First-principles data

dielectric-dependent PBE0 predicts that the a-La0.7B0.3O1.5/gallium arsenide insulator-semiconductor interface (remark: a learned potential made the glass; this method failed its lab check) has a calculated insulator bandgap Eg of 6.001 eV.